First-principles data

We ran PBEsol+D3(BJ) on Na3As-type sodium phosphide and found that its unit cell volume (Z = 2) is 172.3 Å³. We ran r²SCAN+rVV10 on hexagonal diplatinum silicide (P-62m) and found that its unit cell volume is 129.8 Å³ and its number of formula units Z is 3. When monoclinic Sr2ZnO2Cl2 (C2/m) is calculated with r2SCAN meta-GGA, the unit cell volume is 285.9 Å³ and the number of atoms in the cell is 14. When orthorhombic UWC2 (Pnma) is calculated with r²SCAN+D3(BJ), the unit cell volume is 198.0 Å³ and the number of formula units Z is 4. We ran r2SCAN meta-GGA on MgP (I4/mmm) and found that its unit cell volume (Z = 4) is 192.5 Å³. When tetragonal Cs6PdAu4H18 (P4/nmm) is calculated with r²SCAN+rVV10, the unit cell volume (58 atoms) is 1062 Å³. When NaSn2(PO4)3 (R-3) is calculated with r²SCAN+rVV10, the unit cell volume (hexagonal axes, Z = 6) is 1399 Å³. We ran DFT (PBEsol) on rhombohedral SrLi6F8 (R-3) and found that its unit cell volume (hexagonal axes) is 474.8 Å³ and its number of atoms in the cell is 45. We ran r²SCAN+rVV10 on orthorhombic GaSCl (Pca2_1) and found that its unit cell volume (12 atoms) is 283.0 Å³. When Cs2NaInCl6 (Fm-3m) is calculated with vdW-DF2, the unit cell volume (40 atoms) is 1259 Å³ and the volume per atom is 31.48 Å³. We ran r²SCAN+D3(BJ) on orthorhombic AlB3N3As (Pmm2) and found that its unit cell volume (8 atoms) is 95.35 Å³ and its volume per atom is 11.92 Å³. We ran DFT (PBEsol) on tetragonal BaCu2S2 and found that its unit cell volume (10 atoms) is 182.9 Å³. We ran MACE-MPA-0 (machine-learned potential) on D019 Ti3Ga (P6_3/mmc) and found that its unit cell volume is 131.3 Å³ and its number of atoms in the cell is 8. We ran DFT (PBEsol) on ferroelectric LiNbO3 (R3c) and found that its unit cell volume (hexagonal axes) is 317.7 Å³, its number of formula units Z is 6 and its volume per atom is 10.59 Å³. When KRh2GeAs (Cmcm) is calculated with r2SCAN meta-GGA, the unit cell volume (20 atoms) is 435.6 Å³. When IrO2 (P42/mnm) is calculated with SevenNet-0 (machine-learned potential), the unit cell volume is 65.97 Å³ and the number of formula units Z is 2. When rhombohedral Nb5C4N (R-3m) is calculated with HSE06 hybrid DFT, the unit cell volume (hexagonal axes) is 328.5 Å³ and the number of atoms in the cell is 30. When tetragonal PdPt4 (I4/m) is calculated with r2SCAN meta-GGA, the unit cell volume (Z = 2) is 152.0 Å³ and the volume per atom is 15.20 Å³. When tetragonal TaVNi2Al2 (P-4m2) is calculated with r2SCAN meta-GGA, the unit cell volume (Z = 1) is 90.17 Å³. When tetragonal GST124 (I-4m2) is calculated with DFT (PBEsol), the unit cell volume (Z = 2) is 430.4 Å³ and the volume per atom is 30.74 Å³. When tetragonal Mn2NiGa (P4/nmm) is calculated with r2SCAN meta-GGA, the unit cell volume (8 atoms) is 103.6 Å³. When wolframite-type manganese molybdate (P2/c) is calculated with r²SCAN+U, the unit cell volume (12 atoms) is 137.3 Å³ and the volume per atom is 11.44 Å³. We ran r2SCAN meta-GGA on B2 PdAl and found that its unit cell volume is 28.42 Å³ and its number of atoms in the cell is 2. When tetragonal VNiPd6 (P4/mmm) is calculated with HSE06 hybrid DFT, the unit cell volume is 112.6 Å³, the number of formula units Z is 1 and the volume per atom is 14.07 Å³.